Simulation summary

Compound & Space group & Functional & Bare conduction-electron plasma energy Ep [eV] & Smallest eigenvalue of the unscreened plasma frequency tensor [eV] & Position of the lowest plasmon resonance [eV] & αs (opaque sample) [%] & T_lum (film thickness 10 nm) [%] & Width of the photon-energy range with hyperbolic dispersion [eV] \\
\hline
Sc2IrGe2 & C2/m & r²SCAN & 2.93 & 2.27 & 17.43 & 50 & 24 & 0.00 \\